{"formula": "magnesium(10-10)–ML indium monoselenide interface", "xc": "r2SCAN+rVV10", "energy per unit area to separate the interface into unrelaxed slabs [J/m²]": 0.416, "interlayer spacing at the contact [Å]": 2.61, "contact work function [eV]": 3.78}